Simulation summary

| Crystal | Symmetry | Case | Method | Result |
|---|---|---|---|---|
| B4P3N | No. 44 | +2% biaxial strain in the (010) plane | LDA | volume per atom 15 Å^3/atom |
| HP2-silicon(IV) sulfide | - | - | r2SCAN shifted to the HSE06 gap | n (λ = 589 nm, E at 33° to c) 2.20; index of refraction along b at a wavelength of 589 nm 2.27; refractive index at 589 nm in a direction 21° from the a axis 2.28 |
| Rb2OsO2F4 | C2/m | +1.5% shear strain between [010] and [100] | r2SCAN+D3(BJ)-ATM | strain energy 0.201 meV/atom; shear stress σ_s 0.266 GPa |
| Rh5YSb2 | No. 71 | - | r2SCAN | ρλ along the worst axis 23.2 ×10⁻¹⁶ Ω m² |